When Ba2Cd2O2TeSe in P3m1 (at 300 K) is calculated with r2SCAN+rVV10, the median free path (heat carriers) is 18 nm, the median speed (heat carriers) is 1.7 km/s and the median lifetime (heat carriers) is 12 ps.
We ran r2SCAN meta-GGA on ordered PtSe₀.₂₅S₀.₇₅ in P-4m2, tetragonal (at 600 kelvin) and found that its median free path (heat carriers) is 68 nm, its median speed (heat carriers) is 2.3 km/s and its median lifetime (heat carriers) is 28 ps.